Computed values

CHGNet 0.3.0+D3(BJ) (machine-learned potential) gives C8H18N2Te4 (C2/m) (remark: doubtful: it relaxed to a cell whose proportions differ from the given one's by over 8%) a unit-cell volume (64 atoms) of 748.6 Å³ and a volume per atom of 11.70 Å³.
DFT (PBEsol) predicts that Ga3AlN3P (R3m) has a unit-cell volume (hexagonal axes, 24 atoms) of 315.3 Å³ and a volume per atom of 13.14 Å³.